First-principles data

revPBE predicts that B2 ScAl (Pm-3m) has a conventional cell volume (2 atoms) of 39.38 Å³ and a volume per atom of 19.69 Å³.
DFT-r2SCAN predicts that RbAgHfTe2S (P21/m) has a unit cell volume of 352.7 Å³, a number of atoms in the cell of 12 and a volume per atom of 29.39 Å³.
DFT-r2SCAN predicts that NbWCo2 (R3m) has a unit cell volume (hexagonal axes) of 2109 Å³, a number of formula units Z of 39 and a volume per atom of 13.52 Å³.
PET-OMat-S (machine-learned potential) predicts that Ta2Nb2W4B3C (Cm) has a conventional cell volume of 329.6 Å³, a number of formula units Z of 2 and a volume per atom of 13.73 Å³.